compound & space group & system & theory & remark & result & observed \\
\hline
Li3Cr2PuS6 & C2/m & - & DFT (r2SCAN) & - & electron effective mass along a direction 7° from [101] 1.5 m0; effective electron mass in the b direction 1.9 m0; electron effective mass along a direction 6° from [10$\bar{1}$] 2.6 m0 & - \\
TaZn$_{5}$ & Cmmm, orthorhombic & - & DFT (r2SCAN) & metallic, and in good metals electrons carry most of the heat & bulk-to-shear modulus ratio 1.95; longitudinal elastic wave velocity (v$_{l}$) 4.63 km/s; v$_{t}$ 2.56 km/s; average elastic wave velocity v$_{m}$ 2.85 km/s; T$_{Debye}$ 347 K; minimum lattice thermal conductivity 0.91 W/m·K & - \\
Sc$_{2}$GaS & Cmcm, orthorhombic & - & DFT (r2SCAN) & - & E$_{f}$ -1.4 eV per atom & - \\
yttrium indium oxide (YInO$_{3}$) & P6$_{3}$/mmc, hexagonal & - & mBJ & - & m$_{e}$* 0.45 m0 & - \\
La3Ga5ZrO14 & P321 & - & Boltzmann equation in r2SCAN & - & fraction of the phonon thermal conductivity carried by interband tunneling at 300 K (r2SCAN BTE) 40.24 %; ratio of κ$_{L}$ in the most conductive direction to that in the least conductive at 300 K (Boltzmann transport, r²SCAN) 1.45; lattice thermal conductivity along the least conductive direction at 300 K (r2SCAN) 1.19 W/m·K; average frequency-normalised phonon linewidth at 300 K (Boltzmann transport, r2SCAN) 3.65 %; lattice thermal conductivity (κ$_{xx}$ + κ$_{yy}$ + κ$_{zz}$)/3 at 300 K (r2SCAN, BTE) 1.37 W/m·K & - \\
Sr2AuCuP2 & P-6m2 & - & DFT (PBEsol) & - & volume per atom 21 Å³/atom & - \\
GeSi$_{11}$C$_{2}$ & Cm, monoclinic & neutral silicon-on-carbon antisite defect (site 2 of 2), 28-atom supercell, elemental reference states & DFT (LDA) & doubtful: it includes the strain energy of another functional's geometry & defect formation enthalpy ΔH$_{f}$ -1.5 eV & - \\
Hg3USe2Cl6 & C2/m, No. 12 & - & r2SCAN+rVV10 & - & band center ε_4p − E$_{VBM}$ of occupied Se states -3.26 eV; chlorine 3p occupation number per atom 5.4; band center ε_3p − E$_{VBM}$ of occupied Cl states -3.28 eV & - \\
Ba$_{4}$MnP$_{4}$ & P4$_{2}$/nmc, tetragonal & - & hybrid DFT (HSE06) & - & calculated energy band gap 0.0 eV & - \\
TlNbOBr$_{4}$ & C2, monoclinic & (010) biaxial strain, ε = +1.6% & SCAN & - & calculated lowest direct bandgap 1.699 eV & - \\
scandium rhodium iridium silicide (ScRhIrSi2) & I-4m2, No. 119 & - & DFT (r2SCAN) & - & PDOS(E$_{F}$) of scandium 3d orbitals per eV per atom of Sc 0.76; PDOS(E$_{F}$) of rhodium 4d orbitals per eV per atom of Rh 0.30; PDOS(E$_{F}$) of iridium 5d orbitals per eV per atom of Ir 0.31; PDOS(E$_{F}$) of silicon 3p orbitals per eV per atom of Si 0.19 & - \\
Sc$_{2}$Sn$_{3}$ & Fdd2, orthorhombic & - & DFT (r2SCAN) & metallic, and in good metals electrons carry most of the heat & bulk-to-shear modulus ratio 3.40; longitudinal elastic wave velocity (v$_{l}$) 3.92 km/s; v$_{t}$ 1.80 km/s; average elastic wave velocity v$_{m}$ 2.03 km/s; T$_{Debye}$ 212 K; minimum lattice thermal conductivity 0.51 W/m·K & - \\
TaSi$_{2}$/Si(001), with S segregation & - & - & DFT (r2SCAN) & - & energy per unit interface area 1.38 J/m^2 & - \\
GeHgS2 & P-3m1 & - & PET-OMAD-S (machine-learned potential) & - & minimum optical phonon frequency ω$_{min}$ at the Γ point (imaginary modes negative) 14.97 cm^-1 & - \\
C$_{18}$H$_{16}$BrNO$_{2}$ & P$\bar{1}$, triclinic & - & r2SCAN+rVV10 & - & carbon 2p occupation number per atom 2.8; band center ε_2p − E$_{VBM}$ of occupied C states -4.78 eV; hydrogen 1s occupation number per atom 0.6; band center ε_1s − E$_{VBM}$ of occupied H states -5.96 eV; oxygen 2p occupation number per atom 4.7; band center ε_2p − E$_{VBM}$ of occupied O states -2.89 eV & - \\
KSc$_{30}$Se$_{45}$ & C2/m, monoclinic & - & DFT (r2SCAN) & - & magnetic moment 0.0 μB per atom & - \\
V$_{2}$MnPd$_{6}$ & C2/m, monoclinic & - & DFT (r2SCAN) & - & magnetization 0.002 T; spin polarization of the density of states at the Fermi level -63 % & - \\
strontium monocarbide (SrC) & C2/m, monoclinic & - & r2SCAN+rVV10 & - & reflectivity (450 nm) 10 %; reflectivity (550 nm) 44 %; reflectivity (633 nm) 59 %; reflectivity (650 nm) 60 % & - \\
Ru$_{2}$Ge$_{3}$ & P$\bar{4}$c2, tetragonal & tungsten replacing ruthenium (site 1 of 3), sublattice concentration 1/16 & DFT (PBEsol) & doubtful: the moment doesn't fit the electron count, so bands are partly filled on this k-mesh & calculated largest energy gap near the Fermi level 0.248 eV; calculated gap between the highest occupied and lowest unoccupied levels 0.000 eV & undoped Ru2Ge3 (tetragonal high-temperature phase, P-4c2): band gap = 0.34 eV (high-temperature phase, gap derived from resistivity, resistivity vs temperature) \\
nickel(II) telluride (NiTe) & R3m, rhombohedral & 2D sheet, 3 monolayers & r2SCAN+D3(BJ) & - & cleavage energy E$_{cl}$ 0.6 J/m^2 & - \\
V$_{2}$PtGa & P4/mmm, tetragonal & - & r2SCAN+SOC & - & μ$_{orb}$ of V (spins ∥ c) -0.019 μ_B; orbital moment per V atom (M ∥ a) -0.020 μ_B & - \\
La$_{2}$PdZn$_{2}$ & C2/m, monoclinic & - & DFT (r2SCAN) & - & optical dielectric constant (real part, 633 nm) -8.5; imaginary permittivity ε″ at 633 nm 17 & - \\
zinc-blende beryllium sulphide & - & sulfur vacancy & r2SCAN with HSE06 band edges & - & luminescence band width at 300 K for capture of a hole by the defect with charge +1 0.58 eV & - \\
CoNi3Pt4 & P1 & - & DFT (r2SCAN) & - & DOS within ~0.4 eV of E$_{F}$ 0.919 states/eV per atom; electron spin polarization in an energy window around E$_{F}$ -61.25 %; highest spin magnetic moment among all atomic sites 2.162 μ_B; mixing energy relative to NiPt and CoPt in the C2/m structure -4.741 meV atom⁻¹ & - \\